r²SCAN+DMFT at 600 K with a fixed double counting gives Cs2Ti2NbTe5 (P-6m2) (double counting: fixed, bands: r2scan, kelvin: 600) a magnetic-ion contribution to the states at the poorer edge of the DMFT gap (0 if there is no gap or a wide band sets it) of 0.00 %.
PBEsol+DMFT at 600 K with a fixed double counting gives HfTiCr2Ge2 (P-62m) (double counting: fixed, bands: pbesol, kelvin: 600) a magnetic-ion contribution to the states at the poorer edge of the DMFT gap (0 if there is no gap or a wide band sets it) of 0.00 %.
PBEsol+DMFT at 600 K with a fixed double counting gives MnSn3 (P-1) a magnetic-ion contribution to the states at the poorer edge of the DMFT gap (0 if there is no gap or a wide band sets it) of 0.00 %.
r²SCAN+DMFT at 600 K with a fixed double counting gives monoclinic Ti2CoSe4 (C2/m, monoclinic) (double counting: fixed, bands: r2scan, kelvin: 600) a magnetic-ion contribution to the states at the poorer edge of the DMFT gap (0 if there is no gap or a wide band sets it) of 0.00 %.
r²SCAN+DMFT at 600 K with J = 0.5 eV and a fixed double counting gives orthorhombic PdV3Sb4 (Cmcm, orthorhombic) (j: 0.5, double counting: fixed, bands: r2scan, kelvin: 600) a magnetic-ion contribution to the states at the poorer edge of the DMFT gap (0 if there is no gap or a wide band sets it) of 0.00 %.
r²SCAN+DMFT at 600 K with U = 7 eV and a fixed double counting gives monoclinic Pd11Ni2Sb2 (C2/m, monoclinic) (u: 7.0, double counting: fixed, bands: r2scan, kelvin: 600) a magnetic-ion contribution to the states at the poorer edge of the DMFT gap (0 if there is no gap or a wide band sets it) of 0.00 %.
r²SCAN+DMFT at 600 K gives HfVO3 (R3c) (double counting: following, bands: r2scan, kelvin: 600) a magnetic-ion contribution to the states at the poorer edge of the DMFT gap (0 if there is no gap or a wide band sets it) of 38 %.
PBEsol+DMFT at 600 K with a fixed double counting predicts that tetragonal PdFeMg2Ge2 (P4/nmm, tetragonal) (double counting: fixed, kelvin: 600) has a magnetic-ion contribution to the states at the poorer edge of the DMFT gap (0 if there is no gap or a wide band sets it) of 0.00 %.